Al2Te3 in Cc, Sb_Te / the study of a defect (r2SCAN+rVV10, along one configuration coordinate) / room-temperature linewidth of the acceptor emission band: 0.27 eV / Huang-Rhys factor of the defect: 6.2